Simulation summary

CaHgO2 (R-3m) by MACE-MPA-0+D3(BJ) (machine-learned potential) → cell volume V (hexagonal axes, Z = 3) 209.3 Å³, volume per atom 17.44 Å³
rhombohedral BaLa2Ru (R3m) by BEEF-vdW → cell volume V (hexagonal axes, 12 atoms) 468.5 Å³, volume per atom 39.05 Å³
Cs2AgInCl6 double perovskite (Fm-3m) by DFT (r2SCAN) → cell volume V 1161 Å³, number of formula units Z 4
orthorhombic MgZn2O3 (Cmc21) by AM05 → cell volume V (Z = 4) 286.9 Å³
In4AlP5 (R3m) by PET-OMAD-S (machine-learned potential) → cell volume V (hexagonal axes) 730.7 Å³, number of atoms in the cell 30, volume per atom 24.36 Å³
fluorite-type SrCl2 by DFT-PBE → cell volume V (Z = 4) 348.8 Å³
cubic AuPdZn2 (Fm-3m) by DFT-PBE → cell volume V 244.7 Å³, number of atoms in the cell 16, volume per atom 15.29 Å³
tetragonal Nb4Rh4Ga2BiSb (I-4) by DFT (r2SCAN) → cell volume V (Z = 2) 452.8 Å³
O3-NaScO2 by WC → cell volume V (hexagonal axes) 139.3 Å³, number of atoms in the cell 12, volume per atom 11.61 Å³
SrCa2LaIr (C2/m) by DFT (r2SCAN) → cell volume V (Z = 4) 733.6 Å³
monoclinic SbSe2 (C2/m) by rev-vdW-DF2 → cell volume V 349.8 Å³, number of formula units Z 4
orthorhombic Sr2CaNSb (Imma) by DFT-PBEsol → cell volume V 511.9 Å³, number of atoms in the cell 20, volume per atom 25.59 Å³
V2Sn3S10 (C2/m) by r2SCAN+D3(BJ) → cell volume V 627.4 Å³, number of formula units Z 2, volume per atom 20.91 Å³
monoclinic ZrSnS4 (P2/m) by PET-OMat-S+D3(BJ) (machine-learned potential) → cell volume V 133.8 Å³, number of atoms in the cell 6, volume per atom 22.31 Å³
TiMoC2 (P63/mmc) by DFT (r2SCAN) → cell volume V 84.00 Å³, number of atoms in the cell 8
monoclinic Ge2BiSb3Te4Se4 (Cm) by DFT-PBEsol → cell volume V (28 atoms) 814.0 Å³, volume per atom 29.07 Å³
monoclinic GeSi9C2 (Cm) by PET-OMAD-S (machine-learned potential) → cell volume V 393.6 Å³, number of formula units Z 2
LaAgIn5 (P4/mmm) by TM → cell volume V 174.3 Å³, number of formula units Z 1
Hf3Pt (Pm-3n) by optPBE-vdW → cell volume V 158.4 Å³, number of formula units Z 2, volume per atom 19.80 Å³
C15 TaV2 (Fd-3m) by DFT-PBE → cell volume V (24 atoms) 364.5 Å³
orthorhombic In2GaBAs4 (Pmm2) by PET-OMAD-S (machine-learned potential) → cell volume V (Z = 1) 181.4 Å³
orthorhombic CuFe2Se3 (Pnma) by DFT (r2SCAN) → cell volume V 513.8 Å³, number of formula units Z 4
cubic double perovskite Ba2MgWO6 by BLYP → cell volume V (Z = 4) 569.7 Å³
tetragonal VPtGa2 (P4/mmm) by PET-OMat-S (machine-learned potential) → cell volume V (Z = 1) 59.09 Å³, volume per atom 14.77 Å³